formula; space group; functional; electronic permittivity in HSE06
cadmium titanium oxide (CdTiO3); Pmc21, no. 26; HSE06, on the structure from r²SCANh; 5.51
yttrium scandium oxide (YScO3); P63cm, no. 185; HSE06, on the structure from r²SCAN; 3.72